Simulation summary

| Formula | Symmetry | Method | Electron-phonon resistivity at room temperature along the direction of highest conductivity [μΩ-cm] |
|---|---|---|---|
| Sc₃Cu₄Si₄ | Immm | r2SCAN | 11.79 |